We ran r2SCAN meta-GGA on monoclinic Sc4SiAsTe2 in P2/m and found that its elastic stiffness constant C11 is 141 GPa, its elastic stiffness constant C12 is 39.3 GPa, its elastic stiffness constant C13 is 48.4 GPa, its elastic stiffness constant C22 is 140 GPa, its elastic stiffness constant C23 is 49.0 GPa and its elastic stiffness constant C33 is 128 GPa.

When orthorhombic Sr3GeSe4 in Pmm2 is calculated with r2SCAN+rVV10, the elastic stiffness constant C44 is 15.7 GPa, the elastic stiffness constant C55 is 43.3 GPa and the elastic stiffness constant C66 is 18.9 GPa.

We ran r2SCAN meta-GGA on monoclinic CaTeO3 in P2_1 and found that its elastic stiffness constant C44 is 22.7 GPa, its elastic stiffness constant C55 is 18.6 GPa, its elastic stiffness constant C66 is 16.2 GPa, its elastic stiffness constant C15 is -4.0 GPa, its elastic stiffness constant C25 is 5.4 GPa and its elastic stiffness constant C35 is -9.9 GPa.

We ran r2SCAN meta-GGA on rhombohedral Ba6IrPtAu2 in R3 and found that its elastic stiffness constant C15 is -0.6 GPa.

When tetragonal BaMgAu2Zn in I-4m2 is calculated with r2SCAN meta-GGA, the elastic stiffness constant C11 is 74.8 GPa, the elastic stiffness constant C12 is 43.3 GPa, the elastic stiffness constant C13 is 46.6 GPa, the elastic stiffness constant C33 is 68.4 GPa, the elastic stiffness constant C44 is 24.9 GPa and the elastic stiffness constant C66 is 15.8 GPa.

We ran r2SCAN+U on monoclinic TiVO4 in Cm and found that its elastic stiffness constant C44 is 61.3 GPa, its elastic stiffness constant C55 is 76.4 GPa, its elastic stiffness constant C66 is 37.8 GPa, its elastic stiffness constant C15 is -18.1 GPa, its elastic stiffness constant C25 is 1.6 GPa and its elastic stiffness constant C35 is -9.3 GPa.

We ran r2SCAN meta-GGA on tetragonal MgCoRh2 in P4/mmm and found that its elastic stiffness constant C11 is 250 GPa, its elastic stiffness constant C12 is 131 GPa, its elastic stiffness constant C13 is 115 GPa, its elastic stiffness constant C33 is 217 GPa, its elastic stiffness constant C44 is 103 GPa and its elastic stiffness constant C66 is 104 GPa.

We ran r2SCAN meta-GGA on orthorhombic HfZrV4 in F222 and found that its elastic stiffness constant C11 is 186 GPa, its elastic stiffness constant C12 is 100 GPa, its elastic stiffness constant C13 is 100 GPa, its elastic stiffness constant C22 is 170 GPa, its elastic stiffness constant C23 is 58.2 GPa and its elastic stiffness constant C33 is 169 GPa.

When monoclinic Ba2ZnGe in P2_1/m is calculated with r2SCAN meta-GGA, the elastic stiffness constant C46 is -3.3 GPa.

We ran r2SCAN meta-GGA on FePSe in P21/c and found that its elastic stiffness constant C46 is -25.9 GPa.

When cubic EuPt4In in F-43m is calculated with r2SCAN meta-GGA, the elastic stiffness constant C11 is 217 GPa, the elastic stiffness constant C12 is 131 GPa and the elastic stiffness constant C44 is 66.6 GPa.

We ran r2SCAN meta-GGA on trigonal BaY2S3 in P-3m1 and found that its elastic stiffness constant C11 is 130 GPa, its elastic stiffness constant C12 is 37.8 GPa, its elastic stiffness constant C13 is 57.9 GPa, its elastic stiffness constant C33 is 124 GPa, its elastic stiffness constant C44 is 62.8 GPa and its elastic stiffness constant C14 is 23.8 GPa.

When monoclinic CuMg2Ta2O8 in C2/c is calculated with r2SCAN meta-GGA (remark: elastically unstable), the elastic stiffness constant C11 is 223 GPa, the elastic stiffness constant C12 is 92.7 GPa, the elastic stiffness constant C13 is 97.5 GPa, the elastic stiffness constant C22 is 228 GPa, the elastic stiffness constant C23 is 105 GPa and the elastic stiffness constant C33 is 303 GPa.

We ran r2SCAN meta-GGA on trigonal NiAuGe2 in P-3m1 and found that its elastic stiffness constant C11 is 170 GPa, its elastic stiffness constant C12 is 103 GPa, its elastic stiffness constant C13 is 98.1 GPa, its elastic stiffness constant C33 is 218 GPa, its elastic stiffness constant C44 is 43.2 GPa and its elastic stiffness constant C14 is 9.2 GPa.

We ran r2SCAN meta-GGA on La2Ir3GaSi4 in P-4m2 and found that its elastic stiffness constant C11 is 210 GPa, its elastic stiffness constant C12 is 107 GPa, its elastic stiffness constant C13 is 126 GPa, its elastic stiffness constant C33 is 229 GPa, its elastic stiffness constant C44 is 52.6 GPa and its elastic stiffness constant C66 is 19.7 GPa.

We ran r2SCAN and HSE06 on tetragonal Bi2CuO4 in I4cm and found that its elastic stiffness constant C11 is 115 GPa, its elastic stiffness constant C12 is 76.7 GPa, its elastic stiffness constant C13 is -6.9 GPa, its elastic stiffness constant C33 is 99.0 GPa, its elastic stiffness constant C44 is 13.7 GPa and its elastic stiffness constant C66 is 65.9 GPa.

When Ca2Pt2Zn3 in C2/m is calculated with r2SCAN meta-GGA, the elastic stiffness constant C11 is 82.8 GPa, the elastic stiffness constant C12 is 47.0 GPa, the elastic stiffness constant C13 is 39.8 GPa, the elastic stiffness constant C22 is 140 GPa, the elastic stiffness constant C23 is 87.7 GPa and the elastic stiffness constant C33 is 99.7 GPa.

We ran r2SCAN+U+rVV10 on triclinic NiRh2F12 in P-1 and found that its elastic stiffness constant C45 is 2.7 GPa, its elastic stiffness constant C46 is -1.5 GPa and its elastic stiffness constant C56 is -4.6 GPa.

We ran r2SCAN meta-GGA on triclinic Ca4P6O19 in P-1 and found that its elastic stiffness constant C11 is 130 GPa, its elastic stiffness constant C12 is 38.7 GPa, its elastic stiffness constant C13 is 35.4 GPa, its elastic stiffness constant C22 is 133 GPa, its elastic stiffness constant C23 is 39.5 GPa and its elastic stiffness constant C33 is 128 GPa.

We ran r2SCAN+U on NiRhBO5 in P-1 and found that its elastic stiffness constant C45 is 5.2 GPa, its elastic stiffness constant C46 is 18.2 GPa and its elastic stiffness constant C56 is 8.7 GPa.

When monoclinic Ba3Sn2S7 in P2_1/c is calculated with r2SCAN+rVV10, the elastic stiffness constant C44 is 18.9 GPa, the elastic stiffness constant C55 is 15.1 GPa, the elastic stiffness constant C66 is 16.4 GPa, the elastic stiffness constant C15 is 2.3 GPa, the elastic stiffness constant C25 is -5.5 GPa and the elastic stiffness constant C35 is -5.7 GPa.

When monoclinic BaMg3Ga2 in C2/m is calculated with r2SCAN meta-GGA, the elastic stiffness constant C11 is 56.5 GPa, the elastic stiffness constant C12 is 28.1 GPa, the elastic stiffness constant C13 is 30.9 GPa, the elastic stiffness constant C22 is 73.1 GPa, the elastic stiffness constant C23 is 22.1 GPa and the elastic stiffness constant C33 is 62.2 GPa.

We ran r2SCAN meta-GGA on Mg3B7O13F boracite and found that its elastic stiffness constant C11 is 306 GPa, its elastic stiffness constant C12 is 85.1 GPa, its elastic stiffness constant C13 is 66.7 GPa, its elastic stiffness constant C33 is 231 GPa, its elastic stiffness constant C44 is 96.7 GPa and its elastic stiffness constant C14 is -8.2 GPa.

We ran r2SCAN meta-GGA on orthorhombic Ti3Fe in Immm and found that its elastic stiffness constant C11 is 198 GPa, its elastic stiffness constant C12 is 66.1 GPa, its elastic stiffness constant C13 is 78.3 GPa, its elastic stiffness constant C22 is 214 GPa, its elastic stiffness constant C23 is 76.0 GPa and its elastic stiffness constant C33 is 236 GPa.

When triclinic SrMgMn(PO4)2 in P-1 is calculated with r2SCAN+U, the elastic stiffness constant C44 is 54.4 GPa, the elastic stiffness constant C55 is 35.5 GPa, the elastic stiffness constant C66 is 51.0 GPa, the elastic stiffness constant C14 is 11.8 GPa, the elastic stiffness constant C15 is 21.5 GPa and the elastic stiffness constant C16 is 5.8 GPa.

We ran r2SCAN meta-GGA on monoclinic Sr2InRhO6 in P2_1/c and found that its elastic stiffness constant C11 is 222 GPa, its elastic stiffness constant C12 is 121 GPa, its elastic stiffness constant C13 is 122 GPa, its elastic stiffness constant C22 is 219 GPa, its elastic stiffness constant C23 is 99.9 GPa and its elastic stiffness constant C33 is 248 GPa.

When monoclinic Sc3Zr2 in C2/m is calculated with r2SCAN meta-GGA, the elastic stiffness constant C11 is 125 GPa, the elastic stiffness constant C12 is 31.1 GPa, the elastic stiffness constant C13 is 44.3 GPa, the elastic stiffness constant C22 is 149 GPa, the elastic stiffness constant C23 is 26.9 GPa and the elastic stiffness constant C33 is 126 GPa.

When monoclinic Cd2Zn2Te3Se in C2 is calculated with r2SCAN+rVV10 and r2SCAN, the elastic stiffness constant C11 is 73.8 GPa, the elastic stiffness constant C12 is 42.2 GPa, the elastic stiffness constant C13 is 32.5 GPa, the elastic stiffness constant C22 is 67.1 GPa, the elastic stiffness constant C23 is 43.0 GPa and the elastic stiffness constant C33 is 76.3 GPa.

We ran r2SCAN meta-GGA on rhombohedral V11W2 in R-3m and found that its elastic stiffness constant C11 is 292 GPa, its elastic stiffness constant C12 is 134 GPa, its elastic stiffness constant C13 is 120 GPa, its elastic stiffness constant C33 is 275 GPa, its elastic stiffness constant C44 is 51.7 GPa and its elastic stiffness constant C14 is -2.2 GPa.

We ran r2SCAN+U on triclinic Ni2MnV3(PO4)6 in P1 and found that its elastic stiffness constant C11 is 212 GPa, its elastic stiffness constant C12 is 120 GPa, its elastic stiffness constant C13 is 105 GPa, its elastic stiffness constant C22 is 225 GPa, its elastic stiffness constant C23 is 110 GPa and its elastic stiffness constant C33 is 231 GPa.

We ran r2SCAN meta-GGA on orthorhombic Pd6Au5Zn in Cmmm and found that its elastic stiffness constant C11 is 250 GPa, its elastic stiffness constant C12 is 80.8 GPa, its elastic stiffness constant C13 is 160 GPa, its elastic stiffness constant C22 is 251 GPa, its elastic stiffness constant C23 is 157 GPa and its elastic stiffness constant C33 is 174 GPa.

We ran r2SCAN meta-GGA on Cu3Au-type MnNi3 and found that its elastic stiffness constant C11 is 265 GPa, its elastic stiffness constant C12 is 153 GPa and its elastic stiffness constant C44 is 148 GPa.